{"compound": "VCoRhGe", "space_group": "I-4m2", "method": "r²SCAN", "resistivity times mean free path along worst axis [×10⁻¹⁶ Ω m²]": 26.0, "spin polarisation of current [%]": 27}
{"compound": "Sr2NiP2", "space_group": "C2/m", "method": "r²SCAN", "electrons per atom (filled shells, Ni 3d)": 9.0, "band centre from the Fermi level (filled shells, Ni 3d) [eV]": -1.70, "electrons per atom (filled shells, P 3p)": 4.4, "band centre from the Fermi level (filled shells, P 3p) [eV]": -2.65}
{"compound": "CsKPdGe2", "space_group": "P-6m2", "system": "+1% biaxial strain in the (10-10) plane", "method": "PBEsol", "lowest optical phonon at the zone centre (negative if imaginary) [cm⁻¹]": 21.62}
{"compound": "Na6BeS4", "space_group": "P6_3mc", "method": "r²SCAN", "r2SCAN gap without the coupling [eV]": 3.00}
{"compound": "amorphous Al56Hf29La15 oxynitride with 13% N", "method": "r2SCAN+rVV10", "remark": "a learned potential made the glass; this method failed its lab check; its conductivities tend to be low", "Allen-Feldman thermal conductivity (100 K) [W/(m K)]": 0.360, "Allen-Feldman thermal conductivity (150 K) [W/(m K)]": 0.525, "Allen-Feldman thermal conductivity (200 K) [W/(m K)]": 0.655, "Allen-Feldman thermal conductivity (250 K) [W/(m K)]": 0.753, "Allen-Feldman thermal conductivity (400 K) [W/(m K)]": 0.919, "Allen-Feldman thermal conductivity (500 K) [W/(m K)]": 0.973}
{"compound": "amorphous 31.9Ta2O5·51.9ZrO2·16.3La2O3", "method": "r2SCAN+rVV10", "remark": "a learned potential made the glass", "harmonic heat capacity (100 K) [J/(g K)]": 0.147, "harmonic heat capacity (150 K) [J/(g K)]": 0.217, "harmonic heat capacity (200 K) [J/(g K)]": 0.271, "harmonic heat capacity (250 K) [J/(g K)]": 0.310, "harmonic heat capacity (300 K) [J/(g K)]": 0.339, "harmonic heat capacity (400 K) [J/(g K)]": 0.377}
{"compound": "Tb2CuGe4O12", "space_group": "P-1", "method": "r²SCAN", "nearest neighbours (Ge–O) [Å]": 1.73, "nearest neighbours (Cu–O) [Å]": 1.95, "nearest neighbours (Tb–O) [Å]": 2.26}
{"compound": "MgBeGe2P4", "space_group": "I-4", "method": "B3LYP", "electronic permittivity": 8.72, "lowest optical vibration at Γ [cm⁻¹]": 134, "highest vibration at Γ, with the longitudinal shift [cm⁻¹]": 519}
{"compound": "Ca3Si2As4", "space_group": "P2_1/c", "method": "r²SCAN", "remark": "without LO-TO splitting", "highest zone-center phonon [cm⁻¹]": 492}
{"compound": "beta-BeO", "system": "+2% biaxial strain in the (110) plane, other dimensions held", "method": "r²SCAN", "energy relative to the unstrained cell [meV/atom]": 8.835, "mean in-plane stress, positive in tension [GPa]": 10.11}
{"compound": "Gd3BiO7", "space_group": "P-1", "system": "(102) face, outermost layer 3 O, subsurface 3 O and O", "method": "r²SCAN", "moment within spheres of topmost atoms (Gd) [μB]": 6.83}
{"compound": "Ag2CdGeS4", "space_group": "I-42m", "method": "r²SCAN", "mean longitudinal polar phonon [meV]": 31}